First-principles data

With PBE0, we obtain for schafarzikite (FeSb2O4) a cell volume V (Z = 4) of 448.6 Å³ and a volume per atom of 16.02 Å³.
With r2SCAN+rVV10, we obtain for CsK2OI [P4/mmm] a cell volume of 164.2 Å³, a number of formula units Z of 1 and a volume per atom of 32.85 Å³.
Calculations on HfTi3C2N2 [R-3m] with HSE06 yield a cell volume V (hexagonal axes) of 246.5 Å³ and a number of formula units Z of 3.
Calculations on HfAuN [Pmmn] with r2SCAN+SOC yield a unit cell volume (Z = 2) of 95.25 Å³.
With MACE-MPA-0 (machine-learned potential), we obtain for Ti3Co3GeSi2 [P-62m] a cell volume V of 119.5 Å³ and a number of formula units Z of 1.
Calculations on La3O3Se [R-3] with r²SCAN yield a unit cell volume (hexagonal axes) of 921.9 Å³, a number of formula units Z of 6 and a volume per atom of 21.95 Å³.
With r²SCAN, we obtain for Rb9Tl7V8O28 [P3m1] a volume of the unit cell of 980.7 Å³, a number of formula units Z of 1 and a volume per atom of 18.86 Å³.
Calculations on NiO [R-3m] with rigid-ion Morse (force field) yield a volume of the unit cell (hexagonal axes) of 55.16 Å³, a number of formula units Z of 3 and a volume per atom of 9.193 Å³.
Calculations on Cs2TiSe3 [Cmcm] with PET-MAD-S 1.6 (machine-learned potential) yield a unit-cell volume (24 atoms) of 844.6 Å³.
With r²SCAN, we obtain for Co5Ni3Pt7 [Cmmm] a cell volume V (60 atoms) of 786.0 Å³.
With SevenNet-l3i5 (machine-learned potential), we obtain for V6AlIn [Pm-3] a conventional cell volume (8 atoms) of 119.0 Å³ and a volume per atom of 14.87 Å³.
Calculations on TaIr3 [I4/mmm] with HSE06 yield a volume of the unit cell of 235.3 Å³ and a number of atoms in the cell of 16.
With AM05, we obtain for Ta3Ti5 [P4/mmm] (remark: doubtful: it relaxed to a cell whose proportions differ from the given one's by over 8%) a cell volume V (Z = 1) of 134.4 Å³.
With HSE06, we obtain for CdMgO2 [P63/mmc] a unit cell volume (8 atoms) of 126.9 Å³ and a volume per atom of 15.86 Å³.
Calculations on W4AuGeC2 [P-6m2] with HSE06 yield a volume of the unit cell (8 atoms) of 108.0 Å³ and a volume per atom of 13.50 Å³.
With LDA, we obtain for MgGeO2 [P4/nmm] a conventional cell volume (Z = 2) of 99.86 Å³.
With PBEsol, we obtain for Pb4AsSbBr2 [P2/m] a cell volume of 248.7 Å³, a number of atoms in the cell of 8 and a volume per atom of 31.08 Å³.
Calculations on Pd4LiAg2 [Immm] with PBEsol yield a cell volume of 208.4 Å³ and a number of atoms in the cell of 14.
Calculations on In6AlGaAs8 [Amm2] with MACE-MPA-0 (machine-learned potential) yield a volume of the unit cell of 898.4 Å³ and a number of formula units Z of 2.
With r2SCAN+D4, we obtain for Ca2PF [Pmmn] a unit-cell volume of 168.4 Å³, a number of atoms in the cell of 8 and a volume per atom of 21.05 Å³.
With r²SCAN, we obtain for Co3PtAl4 [P4/mmm] a unit cell volume of 97.92 Å³ and a number of atoms in the cell of 8.
With r²SCAN, we obtain for MnAg2 [P4/nmm] a conventional cell volume of 99.60 Å³ and a number of formula units Z of 2.
With r²SCAN, we obtain for Pb2CdUO8 [Pmmm] a volume of the unit cell of 173.0 Å³ and a number of formula units Z of 1.
Calculations on V4WFe [P4/mmm] with r²SCAN yield a unit cell volume of 80.58 Å³ and a number of formula units Z of 1.